Task: estimate the r2SCAN meta-GGA result for monoclinic Rb$_{2}$Sc$_{3}$F$_{11}$ in P2$_{1}$/m.
Answer: formation energy -4.00 eV/atom